Calculated properties

lonsdaleite silicon, +0.8% uniaxial strain parallel to [11-20] by GFN1-xTB (tight binding) => calculated E_g^dir 0.820 eV; vs measured: unstrained Si (Fd-3m): smallest direct gap = 3.48 eV
GeSiO4 (space group P2, #3), -1% uniaxial strain parallel to [001] by HSE06@PBE => calculated E_g^dir 6.421 eV